Computed values

Compound, Space group, Method, Result
ordered Sn0.5Ge0.5O2, "Cmmm, No. 65", DFT (LDA), ΔHf -2.0 eV/atom
CuAl2Cr3Se8, "R3m, No. 160", DFT (r2SCAN), separation of the two highest valence bands in the VBM spin channel 0.00 eV
YRhIn5, P4/mmm, DFT (r2SCAN), mass density 7.97 g/cm^3; decomposition energy (negative if stable) -24 meV/atom; cohesion energy 3.62 eV/atom; electronic DOS g(EF) 0.30 per eV per atom
I41/amd Mg2NF(001) on Pnnm RuP2(101), -, r2SCAN+rVV10 with HSE06 band edges, ΔEv (Mg2NF relative to RuP2) -2.06 eV; ΔEc (Mg2NF relative to RuP2) 0.56 eV
Hf2Zr3Se7Te3, Cm, rVV10, atomic volume 28 Å^3/atom
Ho(SeO3)Cl, "Pnma, No. 62", DFT (r2SCAN), elastic stiffness constant C44 21.5 GPa; elastic stiffness constant C55 40.6 GPa; elastic stiffness constant C66 6.5 GPa
chromium potassium sulfate, "P-3, No. 147", r2SCAN+U, Curie transition temperature 4.1 K; T_MFA 8.7 K; ΘCW 8.7 K; spin-wave bandwidth 2.2 meV; magnon stiffness 1.5 meV Å²; exchange stiffness constant 0.01 pJ/m
La2Rh3ZnGe4, "P-4m2, No. 115", DFT (r2SCAN), shear modulus 33.2 GPa; Young's modulus 91.3 GPa; Poisson coefficient 0.38; mass density 8.27 g/cm^3; bulk modulus B 124 GPa; universal anisotropy index A^U 0.89